First-principles data

formula & symmetry & case & functional & result & measured \\
\hline
RbLa2Cl8 & Cmmm & - & r2SCAN+rVV10 & formation energy -2.48 eV/atom & - \\
AgVP2S6 & P2/c & - & r2SCAN+rVV10 & calculated Eg^dir 0.47 eV & - \\
MgRuGa & - & slab cut parallel to the (110) plane, about 14 Å thick, with In for the outermost Ga & HSE06 & N(E) within ~0.2 eV of EF 0.362 states/eV per atom & - \\
ordered Sn0.75Ge0.25SSe & - & neutral Se vacancy defect (VSe) (site 1 of 4) in a sheet, 36-atom cell & r²SCAN & ionization potential (IP) 5.80 eV & - \\
Sc4PdAg3 & P4/mmm & neutral Sc vacancy defect (VSc), site 2g at 0 0 0.12, Sc-rich & r²SCAN & formation energy without structural relaxation 2.39 eV; ΔM_tot 0.0 μ_B & - \\
Bi2GeS4 & Pnma & - & r2SCAN+rVV10 and r2SCAN & hole Fröhlich coupling constant 1.34; binding energy E_pol of a hole polaron 38 meV; hole effective mass including the polaron correction 1.3 m_0; effective longitudinal optical phonon frequency 28 meV & - \\
tetragonal YNbO4 & - & - & r²SCAN & energy above the convex hull 0.0 meV atom⁻¹; cohesion energy 7.11 eV/atom; ρ_calc 5.50 g cm⁻³ & density = 5.7 g/cm³ (fergusonite, tetragonal, natural mineral) \\
TiGa2Al & I4/mmm & - & HSE06 & lowest optical-branch frequency at the BZ center (negative for an imaginary mode) 145.5 cm^-1 & - \\
Mg8PtGe2 & C2/m & - & r²SCAN & cell volume per atom 19.6 Å³ per atom & - \\
Li4Sr3As4 & Immm & - & HSE06 & calculated Eg^dir 0.55 eV; bandgap calculated with spin–orbit coupling (SOC) 0.28 eV; calculated minimum direct band gap with spin-orbit coupling 0.52 eV & - \\
amorphous As30Sb20Se26.5Te23.5 & - & - & a learned potential & volumetric mass density 5.174 g cm⁻³; atomic density 31.878 atoms/nm³; ⟨r⟩ 2.682 & - \\
CaYRh4 & F-43m & spin-orbit: if heavy & linear response in r2SCAN & EPC constant λ 0.42 & - \\